Ti2VO6 [Pnnm] was studied in r2SCAN+U, where its rigidity modulus equals 86.2 GPa, its modulus of elasticity equals 219 GPa, its lateral contraction ratio ν equals 0.27, its crystal density equals 4.13 g/cm³, its hydrostatic bulk modulus equals 153 GPa and its universal anisotropy factor A_U equals 0.68.
TiZrS₄ [C2/m, monoclinic] was studied in r2SCAN+rVV10, where its rigidity modulus equals 27.6 GPa, its modulus of elasticity equals 67.1 GPa, its lateral contraction ratio ν equals 0.22, its crystal density equals 3.51 g/cm³, its hydrostatic bulk modulus equals 30.8 GPa and its universal anisotropy factor A_U equals 4.7.
Within DFT-r2SCAN, Zn₃CdMg₂Sr₃Sb₆ [P31m, trigonal] is found to have a rigidity modulus of 24 GPa and a modulus of elasticity of 62 GPa.
Zn₃Ni₈Si₁₃ [F4̄3m, cubic] was studied in DFT-r2SCAN, where its rigidity modulus equals 63 GPa and its modulus of elasticity equals 168 GPa.
AuK₂P [Cmcm, orthorhombic] was studied in r2SCAN+rVV10, where its rigidity modulus equals 13 GPa and its modulus of elasticity equals 34 GPa.
RhCoZr₂ [P2₁/m, monoclinic] was studied in DFT-r2SCAN, where its rigidity modulus equals 48.7 GPa, its modulus of elasticity equals 131 GPa, its lateral contraction ratio ν equals 0.35, its crystal density equals 8.32 g/cm³, its hydrostatic bulk modulus equals 143 GPa and its universal anisotropy factor A_U equals 0.40.
Ga₂InPtLa [P4/nmm, tetragonal] was studied in DFT-r2SCAN, where its rigidity modulus equals 33.4 GPa, its modulus of elasticity equals 89.0 GPa, its lateral contraction ratio ν equals 0.33, its crystal density equals 9.06 g/cm³, its hydrostatic bulk modulus equals 89.6 GPa and its universal anisotropy factor A_U equals 0.28.
Within DFT-r2SCAN, Pt₂LaCa₂ [P2₁/m, monoclinic] is found to have a rigidity modulus of 20.6 GPa, a modulus of elasticity of 54.8 GPa, a lateral contraction ratio ν of 0.33, a crystal density of 7.26 g/cm³, a hydrostatic bulk modulus of 53.5 GPa and a universal anisotropy factor A_U of 0.50.
Within DFT-r2SCAN, IrSnGe [F-43m] is found to have a rigidity modulus of 25.3 GPa, a modulus of elasticity of 71.5 GPa, a lateral contraction ratio ν of 0.41, a crystal density of 10.9 g/cm³, a hydrostatic bulk modulus of 139 GPa and a universal anisotropy factor A_U of 0.12.
AuPdSrBa [Amm2, orthorhombic] was studied in DFT-r2SCAN, where its rigidity modulus equals 17.9 GPa, its modulus of elasticity equals 46.4 GPa, its lateral contraction ratio ν equals 0.30, its crystal density equals 7.24 g/cm³, its hydrostatic bulk modulus equals 37.7 GPa and its universal anisotropy factor A_U equals 0.30.
GaScTe₂ [R3̄m, rhombohedral] was studied in r2SCAN+rVV10, where its rigidity modulus equals 29.9 GPa, its modulus of elasticity equals 71.3 GPa, its lateral contraction ratio ν equals 0.19, its crystal density equals 5.56 g/cm³, its hydrostatic bulk modulus equals 38.4 GPa and its universal anisotropy factor A_U equals 1.3.
Within DFT-r2SCAN, ZrHf₃ [Pmm2, orthorhombic] is found to have a rigidity modulus of 56.9 GPa, a modulus of elasticity of 145 GPa, a lateral contraction ratio ν of 0.27, a crystal density of 11.5 g/cm³, a hydrostatic bulk modulus of 107 GPa and a universal anisotropy factor A_U of 0.02.